DFT results

Crystal  Symmetry  Theory  Highest polar longitudinal frequency [cm-1]
K2Pb3(CO3)3F2  P6_3/mmc, No. 194  r2SCAN and r2SCAN+rVV10  1501
Mg2VO3(PO4)  Cm, No. 8  DFT (r2SCAN)  1160